Computed values

[LDA] Ag₃Zn (C2/m, No. 12), (010) facet, film 7.1 angstroms in thickness: mean nearest-neighbour distance = 2.640 Å, z_max − z_min of the slab's atomic positions = 5.586 Å, minimum atomic pair distance r_min = 2.585 Å
[PBEsol] wurtzite ZnO (P63mc), -2.25% biaxial strain in the (0001) plane, other dimensions held: mean nearest-neighbour distance = 1.941 Å, shortest O–X distance (X in the first shell) = 1.941 Å, longest O–neighbour distance in the first coordination sphere = 1.943 Å
[PBEsol] CaTl (Pm-3m, No. 221), lattice fixed to that of CaHg: mean nearest-neighbour distance = 3.220 Å, mean Tl-site bond distance (CN = 8) = 3.220 Å
[PBEsol] IrO₂ (P4₂/mnm, No. 136), (001) in-plane biaxial strain of +2.4%, no out-of-plane cell relaxation: mean nearest-neighbour distance = 1.992 Å, shortest O–X distance (X in the first shell) = 1.992 Å, longest O–neighbour distance in the first coordination sphere = 2.010 Å
[PBEsol] ordered Ta₀.₂₅Nb₀.₇₅ (P4/mmm, No. 123), lattice fixed to that of TaMo₃: mean nearest-neighbour distance = 2.736 Å, average distance from the Nb site to its first coordination shell = 2.879 Å
[PBEsol] AlMo₃ (Pm-3m, No. 221), lattice fixed to that of Mo₃Ni: mean nearest-neighbour distance = 2.707 Å, mean Al-site bond distance (CN = 12) = 2.707 Å
[PBEsol] metacinnabar (HgS), lattice fixed to that of CdS: mean nearest-neighbour distance = 2.526 Å, mean Hg-site bond distance (CN = 4) = 2.526 Å
[PBEsol] antifluorite Li₂Te (Fm-3m, No. 225), [111] axis strained by +2.4%, remaining dimensions unchanged: mean nearest-neighbour distance = 2.805 Å, shortest Li–X distance (X in the first shell) = 2.805 Å, longest Li–neighbour distance in the first coordination sphere = 2.844 Å
[LDA] beta-Ga₂O₃ (C2/m, No. 12), (001) facet, film 5.6 angstroms in thickness: mean nearest-neighbour distance = 1.812 Å, z_max − z_min of the slab's atomic positions = 4.544 Å, minimum atomic pair distance r_min = 1.778 Å
[r2SCAN] AsLi₃ (P6₃/mmc, No. 194), lattice fixed to that of Li₃P: mean nearest-neighbour distance = 2.456 Å, mean As-site bond distance (CN = 11) = 2.614 Å
[PBEsol] GaHSiSr (P3m1, No. 156), ε_biax = -1% in the (0001) plane (remark: doubtful): mean nearest-neighbour distance = 2.089 Å
[PBEsol] CSn (I-4m2, No. 119), lattice fixed to that of GeC: mean nearest-neighbour distance = 1.890 Å, average distance from the Sn site to its first coordination shell = 1.979 Å
[PBE] AgW₂ (Fmmm, No. 69), (010) facet, film 11.1 angstroms in thickness: mean nearest-neighbour distance = 2.695 Å, z_max − z_min of the slab's atomic positions = 9.356 Å, minimum atomic pair distance r_min = 2.562 Å
[PBEsol] GeSiTi (C2/c, No. 15), (110) facet, film 7.6 angstroms in thickness: mean nearest-neighbour distance = 2.538 Å, z_max − z_min of the slab's atomic positions = 6.204 Å, minimum atomic pair distance r_min = 2.501 Å
[PBEsol] Sc2GaN3 (P-3m1), on the lattice of Sc2InN3: mean nearest-neighbour distance = 2.257 Å, mean Ga-site bond distance (CN = 6) = 2.232 Å
[PBEsol] HfAl3 (Pm-3m), on the lattice of HfIr3: mean nearest-neighbour distance = 2.772 Å, mean Al-site bond distance (CN = 12) = 2.772 Å
[PBEsol] CaGeLi₂O₄ (I-42m, No. 121), (001) in-plane biaxial strain of +4.5%, no out-of-plane cell relaxation: mean nearest-neighbour distance = 1.941 Å, shortest O–X distance (X in the first shell) = 1.790 Å, longest O–neighbour distance in the first coordination sphere = 2.039 Å
[PBEsol] Si₄VW (Cmmm, No. 65), lattice fixed to that of TaWSi₄: mean nearest-neighbour distance = 2.618 Å, mean V-site bond distance (CN = 10) = 2.638 Å
[PBEsol] Ba2Si (Pnma), on the lattice of Sr2Si: mean nearest-neighbour distance = 3.130 Å, average distance from the Ba site to its first coordination shell = 3.251 Å
[PBEsol] 3R-CuInO₂, (10-10) facet, film 4.8 angstroms in thickness: mean nearest-neighbour distance = 1.881 Å, z_max − z_min of the slab's atomic positions = 4.422 Å, minimum atomic pair distance r_min = 1.723 Å
[PBEsol] Ga₂Y (P6/mmm, No. 191), (11-20) in-plane biaxial strain of -2.25%, no out-of-plane cell relaxation: mean nearest-neighbour distance = 2.597 Å, shortest Ga–X distance (X in the first shell) = 2.364 Å, longest Ga–neighbour distance in the first coordination sphere = 2.380 Å
[PBE] TaReSi4 (C2/m), (100) surface, 4.0 Å film: mean nearest-neighbour distance = 2.567 Å, z_max − z_min of the slab's atomic positions = 2.541 Å, minimum atomic pair distance r_min = 2.539 Å
[PBEsol] La₂O₂Te (I4/mmm, No. 139), (001) in-plane biaxial strain of +4.5%, no out-of-plane cell relaxation: mean nearest-neighbour distance = 2.664 Å, shortest La–X distance (X in the first shell) = 2.409 Å, longest La–neighbour distance in the first coordination sphere = 2.409 Å
[PBEsol] half-Heusler NiSiTi, [001] axis strained by +2.4%, remaining dimensions unchanged: mean nearest-neighbour distance = 2.407 Å, shortest Ni–X distance (X in the first shell) = 2.407 Å, longest Ni–neighbour distance in the first coordination sphere = 2.407 Å
[PBEsol] HfO₂ (I4/m, No. 87), lattice fixed to that of TiO₂: mean nearest-neighbour distance = 1.914 Å, mean Hf-site bond distance (CN = 4) = 1.956 Å
[PBEsol] WC-type NNb, (11-20) facet, film 8.8 angstroms in thickness: mean nearest-neighbour distance = 2.143 Å, z_max − z_min of the slab's atomic positions = 7.155 Å, minimum atomic pair distance r_min = 2.046 Å
[PBEsol] B1 HfN, [001] axis strained by +3%, remaining dimensions unchanged: mean nearest-neighbour distance = 2.251 Å, shortest N–X distance (X in the first shell) = 2.251 Å, longest N–neighbour distance in the first coordination sphere = 2.318 Å
[PBE] Au₄LuZr (C2/m, No. 12), (100) facet, film 4.4 angstroms in thickness: mean nearest-neighbour distance = 2.922 Å, z_max − z_min of the slab's atomic positions = 2.992 Å, minimum atomic pair distance r_min = 2.894 Å
[PBE] Al₄CuRh (I422, No. 97), (100) facet, film 6.0 angstroms in thickness: mean nearest-neighbour distance = 2.483 Å, z_max − z_min of the slab's atomic positions = 4.855 Å, minimum atomic pair distance r_min = 2.460 Å
[PBEsol] rhombohedral Al₄C₃ (R-3m, No. 166), (0001) in-plane biaxial strain of +1%, no out-of-plane cell relaxation: mean nearest-neighbour distance = 1.975 Å, shortest Al–X distance (X in the first shell) = 1.923 Å, longest Al–neighbour distance in the first coordination sphere = 2.186 Å
[PBEsol] CaCd (Pm-3m, No. 221), lattice fixed to that of SrCd: mean nearest-neighbour distance = 3.444 Å, mean Ca-site bond distance (CN = 8) = 3.444 Å
[PBEsol] PSc (Fm-3m, No. 225), lattice fixed to that of ScAs: mean nearest-neighbour distance = 2.705 Å, mean P-site bond distance (CN = 6) = 2.705 Å